Computed values

We ran r2SCAN meta-GGA on Y2Au3Ga2 (space group C2/m) and found that its theoretical VBM–CBM gap is 0.0 eV. We ran r2SCAN meta-GGA on hexagonal MgCrB4 (space group P6/mmm) and found that its Im ε_inter at ħω = 3 eV is 12 and its Im ε_inter at ħω = 5 eV is 7.1. We ran r2SCAN+rVV10 on CH3NdO7S (space group P41) and found that its C-site Vzz is 4.49 ×10²¹ V/m², its carbon electric field gradient (EFG) asymmetry parameter is 0.56, its S-site Vzz is 0.85 ×10²¹ V/m², its sulfur electric field gradient (EFG) asymmetry parameter is 0.68, its modulus of the sulfur nuclear quadrupole coupling e²Qq/h is 1.43 MHz and its highest-frequency S NQR line is 0.766 MHz. When orthorhombic Ti2VC3 (space group Immm) is calculated with anisotropic Eliashberg theory in r2SCAN, the Tc (anisotropic Eliashberg, r2SCAN, any SOC correction included) is 4.9 K. We ran r2SCAN meta-GGA on tetragonal Ir2TaGa (space group P4/mmm) and found that its compression modulus is 269 GPa. We ran r2SCAN meta-GGA on rhombohedral SrPt2Zn (space group R-3m) and found that its L* (CIELAB colour) is 77, its a* coordinate in CIELAB color space is -1, its CIE 1976 b* coordinate is 0.00 and its CIE 1976 a,b chroma is 1. We ran HSE06 hybrid DFT on cubic LiScCu4 (space group F-43m) and found that its theoretical VBM–CBM gap is 0.0 eV. When monoclinic Cs6Cu12ScTi2Mo2ReTe8Se12S4 (space group Pm) is calculated with r2SCAN meta-GGA, the formation energy from the elements is -0.7 eV atom⁻¹.